With r²SCAN, we obtain for OsO2 in P42/mnm (+1% biaxial strain in the (001) plane) a lowest optical-branch frequency at the BZ center (negative for an imaginary mode) of 160.4 cm-1.